1. Ru4InSn6 (I-42m, no. 121): DFT-r2SCAN calculated E_g^SOC 0.00 eV
2. NbWCo (Fddd, no. 70): DFT-r2SCAN calculated E_g^SOC 0.00 eV
3. CuInO3 (R3m, no. 160): DFT-HSE06 calculated E_g^SOC 0.26 eV, calculated minimum direct band gap with spin-orbit coupling 0.33 eV
4. MgFePt2 (P4/mmm, no. 123): DFT-r2SCAN calculated E_g^SOC 0.00 eV